{"formula": "Ge2W2Mo3N4Te6S2", "sg": "P3", "xc": "r2SCAN with the gap of HSE06, with independent particles", "highest principal refractive index at 1550 nm": 3.60}